Calculated properties

At the HSE06 level, TiNbGe (space group I4/mmm) shows a unit-cell volume (12 atoms) of 194.5 Å³.
At the RPBE level, iron (space group Fm-3m) (remark: doubtful) shows a volume of the conventional unit cell (4 atoms) of 41.76 Å³.
According to r²SCAN+rVV10, SbH2AsO6 (space group P1) has a volume of the conventional unit cell (10 atoms) of 102.2 Å³ and a volume per atom of 10.22 Å³.
At the PBEsol+U level, BaPbUCoO6 (space group P4/nmm) shows a cell volume V of 296.7 Å³ and a number of atoms in the cell of 20.